We ran PET-MAD, harmonic, on a structure that the potential relaxed and DFT didn't on Mg3La2N4 (space group P6_3/mmc) and found that its first phononic band gap edge ratio from a machine-learned interatomic potential (upper/lower, 1 when there is no gap) is 1.16, its zero-point vibrational energy (ZPVE) from a machine-learning interatomic potential is 54.3 meV per atom and its vibrational entropy at 298 K from a machine-learning potential is 202.5 J/(mol K).
When ordered K0.5NaLi0.5BeF4 (space group P-3) (element: Na) is calculated with a learned potential, harmonic, on a structure that the potential relaxed and DFT didn't, the first phononic band gap edge ratio from a machine-learned interatomic potential (upper/lower, 1 when there is no gap) is 1.06, the zero-point vibrational energy (ZPVE) from a machine-learning interatomic potential is 62.2 meV per atom, the vibrational entropy at 298 K from a machine-learning potential is 160.3 J/(mol K), the sodium phonon band centre from a machine-learned interatomic potential is 182 cm⁻¹ and the MLIP-predicted per-axis RMS thermal displacement of Na atoms at 298 K is 0.134 Å.
We ran PET-MAD, harmonic, on a structure that the potential relaxed and DFT didn't on Cu2Ge2Te3 (space group P31) and found that its first phononic band gap edge ratio from a machine-learned interatomic potential (upper/lower, 1 when there is no gap) is 1.06, its zero-point vibrational energy (ZPVE) from a machine-learning interatomic potential is 24.8 meV per atom and its vibrational entropy at 298 K from a machine-learning potential is 279.3 J/(mol K).
We ran PET-OMat, harmonic, on a structure that the potential relaxed and DFT didn't on BiGaZr5 (space group Pm) and found that its first phononic band gap edge ratio from a machine-learned interatomic potential (upper/lower, 1 when there is no gap) is 1.03, its zero-point vibrational energy (ZPVE) from a machine-learning interatomic potential is 26.2 meV per atom and its vibrational entropy at 298 K from a machine-learning potential is 259.7 J/(mol K).
When InTe2 (space group Pmma) is calculated with PET-MAD, harmonic, on a structure that the potential relaxed and DFT didn't, the first phononic band gap edge ratio from a machine-learned interatomic potential (upper/lower, 1 when there is no gap) is 1.04, the zero-point vibrational energy (ZPVE) from a machine-learning interatomic potential is 18.5 meV per atom and the vibrational entropy at 298 K from a machine-learning potential is 144.6 J/(mol K).
When SnSrO2 (space group Pbca) is calculated with PET-MAD, harmonic, on a structure that the potential relaxed and DFT didn't, the first phononic band gap edge ratio from a machine-learned interatomic potential (upper/lower, 1 when there is no gap) is 1.03, the zero-point vibrational energy (ZPVE) from a machine-learning interatomic potential is 47.3 meV per atom and the vibrational entropy at 298 K from a machine-learning potential is 114.8 J/(mol K).
When Ni16Ge15Te (space group Pm) is calculated with a learned potential, harmonic, on a structure that the potential relaxed and DFT didn't, the first phononic band gap edge ratio from a machine-learned interatomic potential (upper/lower, 1 when there is no gap) is 1, the zero-point vibrational energy (ZPVE) from a machine-learning interatomic potential is 33.9 meV per atom and the vibrational entropy at 298 K from a machine-learning potential is 986 J/(mol K).
In the lab, CdSO4 (Pmn21) shows a standard entropy of 123 J/(mol K) (orthorhombic, 298 K). When alpha-CdSO4 is calculated with a learned potential, harmonic, on a structure that the potential relaxed and DFT didn't, the first phononic band gap edge ratio from a machine-learned interatomic potential (upper/lower, 1 when there is no gap) is 1.09, the zero-point vibrational energy (ZPVE) from a machine-learning interatomic potential is 89.9 meV per atom and the vibrational entropy at 298 K from a machine-learning potential is 120.6 J/(mol K).
We ran PET-MAD, harmonic, on a structure that the potential relaxed and DFT didn't on ZrRhCoTe6 (space group Cm) and found that its first phononic band gap edge ratio from a machine-learned interatomic potential (upper/lower, 1 when there is no gap) is 1.07, its zero-point vibrational energy (ZPVE) from a machine-learning interatomic potential is 24.3 meV per atom and its vibrational entropy at 298 K from a machine-learning potential is 360.9 J/(mol K).
We ran PET-MAD, harmonic, on a structure that the potential relaxed and DFT didn't on WSnRaO6 (space group Pnma) and found that its first phononic band gap edge ratio from a machine-learned interatomic potential (upper/lower, 1 when there is no gap) is 1.04, its zero-point vibrational energy (ZPVE) from a machine-learning interatomic potential is 62.3 meV per atom and its vibrational entropy at 298 K from a machine-learning potential is 219.6 J/(mol K).
We ran PET-OMat, harmonic, on a structure that the potential relaxed and DFT didn't on AuFeSr2S4 (space group Pmc2_1) and found that its first phononic band gap edge ratio from a machine-learned interatomic potential (upper/lower, 1 when there is no gap) is 1.22, its zero-point vibrational energy (ZPVE) from a machine-learning interatomic potential is 28.9 meV per atom and its vibrational entropy at 298 K from a machine-learning potential is 312.0 J/(mol K).
When defect chalcopyrite HgIn2Te4 (space group I-4) is calculated with a learned potential, harmonic, on a structure that the potential relaxed and DFT didn't, the first phononic band gap edge ratio from a machine-learned interatomic potential (upper/lower, 1 when there is no gap) is 1.2, the zero-point vibrational energy (ZPVE) from a machine-learning interatomic potential is 19.2 meV per atom and the vibrational entropy at 298 K from a machine-learning potential is 331.1 J/(mol K).